First-principles data

Q: What does r2SCAN+D3(BJ)-ATM give for BaAgAuF6 (C2) (remark: doubtful)?
A: The average electron effective mass is 2.64 m0.

Q: What does r2SCAN+rVV10 give for a film of Nd(0001) [P6₃/mmc] on GeSb₂Te₄(0001) [R3̄m]?
A: The minimum distance across the interface d_min is 2.93 angstrom and the dipole potential step across the interface is -1.12 eV.

Q: What does r2SCAN give for orthorhombic YZr₂Zn (Immm)?
A: The EFG Vzz (Y) is -7.06 ×10²¹ V/m², the asymmetry parameter of the electric field gradient at Y is 0.84, the EFG Vzz (Zr) is -5.83 ×10²¹ V/m², the asymmetry parameter of the electric field gradient at Zr is 0.98, the Zr quadrupolar coupling constant CQ (absolute value) is 24.8 MHz and the highest ν_NQR(Zr) is 6.59 MHz.

Q: What does r2SCAN give for tetragonal VRh₂Cu (P4/mmm)?
A: The spectral extent of optical hyperbolicity is 0.00 eV and the average interband contribution to Im(ε) in the 800–2500 nm range is 56.